With r2SCAN+rVV10, we obtain for glassy 38.5Y2O3·25.4Al2O3·36.1HfO2 (remark: a learned potential made the glass; this method failed its lab check; its conductivities tend to be low) a Allen-Feldman thermal conductivity (100 K) of 0.419 W/(m K), a Allen-Feldman thermal conductivity (150 K) of 0.588 W/(m K), a Allen-Feldman thermal conductivity (200 K) of 0.712 W/(m K), a Allen-Feldman thermal conductivity (250 K) of 0.800 W/(m K), a Allen-Feldman thermal conductivity (400 K) of 0.942 W/(m K) and a Allen-Feldman thermal conductivity (500 K) of 0.985 W/(m K).
Calculations on glassy 68.9SnO2·11.1Ga2O3·11.1HfO2·8.9SiO2 with r2SCAN+rVV10 (remark: a learned potential made the glass; this method failed its lab check; its conductivities tend to be low) yield a Allen-Feldman thermal conductivity (100 K) of 0.404 W/(m K), a Allen-Feldman thermal conductivity (150 K) of 0.542 W/(m K), a Allen-Feldman thermal conductivity (200 K) of 0.638 W/(m K), a Allen-Feldman thermal conductivity (250 K) of 0.706 W/(m K), a Allen-Feldman thermal conductivity (400 K) of 0.814 W/(m K) and a Allen-Feldman thermal conductivity (500 K) of 0.847 W/(m K).